Calculated properties

According to r2SCAN with spin–orbit coupling, negative charge carriers (e⁻) in Ba2O7Ta2 (Cmcm, orthorhombic) has a Seebeck coefficient at 900 K (doping 1e+18 per cm³) of -724 μV/K, a Seebeck coefficient at 900 K (doping 1e+19 per cm³) of -526 μV/K, a Seebeck coefficient at 900 K (doping 1e+20 per cm³) of -330 μV/K and a Seebeck coefficient at 900 K (doping 1e+21 per cm³) of -151 μV/K.